Simulation summary

1. monoclinic ZrSe3(001) with an AlB2-type YSi2(10-11) overlayer: r2SCAN+rVV10 shortest nearest-neighbour distance across the interface 2.45 Å, interfacial dipole shift -0.69 eV
2. trigonal HfSe2(0001) with a monoclinic CuAl(001) overlayer: r2SCAN+rVV10 shortest nearest-neighbour distance across the interface 2.39 Å, interfacial dipole shift -0.59 eV
3. Pm-3m ScAl3(100) on Pnma PbBr2(001): r2SCAN+rVV10 shortest nearest-neighbour distance across the interface 2.64 Å, interfacial dipole shift -0.13 eV
4. InSe(0001) (P-6m2) with a hexagonal TaSi2(0001) overlayer: r2SCAN+rVV10 shortest nearest-neighbour distance across the interface 2.54 Å, interfacial dipole shift -0.213 eV
5. SiO2(101) (P41212) with a wurtzite-derived Zn2PN3(100) overlayer: r2SCAN+rVV10 shortest nearest-neighbour distance across the interface 1.83 Å
6. Pmmn Ag3Sn(100) on Pmc21 AlGaN2(110) [wurtzite (10-10)], fit 2: r2SCAN+rVV10 shortest nearest-neighbour distance across the interface 2.19 Å, interfacial dipole shift 0.148 eV
7. Cmcm BaPd(010) on P213 RuSi(110): r2SCAN+rVV10 shortest nearest-neighbour distance across the interface 2.41 Å, interfacial dipole shift -3.08 eV
8. tetragonal Bi2OS2(001) with a cubic VN(100) overlayer: r2SCAN+rVV10 shortest nearest-neighbour distance across the interface 2.62 Å
9. orthorhombic YF3(010) with a hexagonal V2AlC(0001) overlayer: r2SCAN+rVV10 shortest nearest-neighbour distance across the interface 2.05 Å, interfacial dipole shift 1.12 eV
10. cubic ZnGa2O4(100) with a fcc Rh(100) overlayer: r2SCAN+rVV10 shortest nearest-neighbour distance across the interface 1.99 Å, interfacial dipole shift -0.424 eV
11. tetragonal CaMoO4(001) with a tetragonal ZrSiS(001) overlayer: r2SCAN+rVV10 shortest nearest-neighbour distance across the interface 2.27 Å, interfacial dipole shift 0.60 eV
12. zircon-type ZrSiO4(100) with a hexagonal Dy(10-10) overlayer: r2SCAN+rVV10 shortest nearest-neighbour distance across the interface 2.38 Å, interfacial dipole shift -0.0162 eV